Calculated properties

TaSb3O8 [Pc] / r²SCAN / magnetic moment per formula unit: 0.00 μB
TaNbSi<sub>4</sub> [No. 38] / r2SCAN+rVV10 / magnetic moment: 0.00 μB/formula unit
RhTa9O24 [P1] / r2SCAN+rVV10 / magnetic moment: 0.00 μB per formula unit
MgSc<sub>2</sub>SiN<sub>4</sub> [No. 11] / r²SCAN / total spin moment per formula unit: 0.00 μB
SrGa<sub>2</sub>Te<sub>4</sub> [No. 66] / r²SCAN / magnetic moment: 0.00 μB per formula unit
Y<sub>2</sub>TcO<sub>5</sub> [No. 12] / r²SCAN / total spin moment per formula unit: 0.00 μB
Ca2CoNi3P4 [P-4m2] / r²SCAN (remark: another spin order may be lower) / magnetic moment: 1.58 μB per formula unit
Ba<sub>2</sub>Sr<sub>2</sub>Ti<sub>3</sub>GeO<sub>12</sub> [No. 166] / r²SCAN / magnetic moment: 0.00 μB per formula unit
CaZnNI [Pnma] / r²SCAN / magnetic moment: 0.00 μB/formula unit
LaPdO2 [P4/mmm, #123] / r²SCAN / total spin moment: 0.00 μB/formula unit
Mn<sub>6</sub>Fe<sub>3</sub>Co<sub>2</sub>Ge [No. 65] / PBEsol (remark: another spin order may be lower) / total spin moment: 21.17 μB/formula unit
sodium arsenide [No. 225] / r2SCAN+rVV10 / total spin moment per formula unit: 0.00 μB
Zr5In3Al [P63/mcm] / r²SCAN / magnetic moment: 0.00 μB/formula unit
Cs2LaCuBr6 [Fm-3m] / HSE06 / magnetic moment: 0.00 μB/formula unit
NaCdP [No. 129] / r2SCAN+rVV10 / net moment per formula unit: 0.00 μB
ScOs<sub>3</sub>B<sub>2</sub> [No. 191] / r²SCAN / total magnetic moment: 0.00 μB/formula unit
aluminum phosphate [No. 70] / r2SCAN+rVV10 / net moment: 0.00 μB/formula unit
Sn<sub>2</sub>GeS<sub>6</sub> [No. 162] / r2SCAN+rVV10 / net moment per formula unit: 0.00 μB
Nb4Cr3Cu3 [P4/mmm] / r²SCAN (remark: the magnetic order is undecided) / magnetic moment: 2.81 μB/formula unit
Pa<sub>2</sub>Os [No. 140] / r2SCAN+rVV10 / magnetic moment per formula unit: 0.00 μB
Rb4(N3)3I [P4/mbm] / r2SCAN+rVV10 / net moment per formula unit: 0.00 μB
CoPtNi<sub>6</sub> [No. 225] / LDA (remark: another spin order may be lower) / magnetic moment: 5.82 μB per formula unit
Ni<sub>4</sub>Cu<sub>3</sub> [No. 139] / HSE06 (remark: other calculations of this phase find no net moment) / total spin moment: 3.08 μB/formula unit
hexagonal iron selenide / MS2 (remark: other calculations of this phase find no net moment) / total spin moment per formula unit: 2.31 μB